Simulation summary

| compound | symmetry | system | theory | result |
|---|---|---|---|---|
| L10 MnPt | - | - | r2SCAN | modulus of rigidity (G) 95.1 GPa; Young's modulus E 243 GPa; ν 0.28; mass density 14.1 g/cm3; bulk modulus (K) 182 GPa; universal elastic anisotropy index 0.45 |
| Hg$_{4}$As$_{2}$O$_{7}$ | Pnma | - | HSE06 | computed direct gap E$_{g}$^dir 2.29 eV; computed energy gap including spin-orbit interaction 2.29 eV; computed direct gap E$_{g}$,dir with spin-orbit coupling included 2.29 eV |
| Bi2GaS4I | C2/m | on the lattice of Bi2InS4I | PBEsol | computed lowest direct bandgap 1.191 eV |
| niobium boride (Nb$_{7}$B$_{2}$) | P4/m | - | r2SCAN | average volume per atom 15.2 Å³ per atom |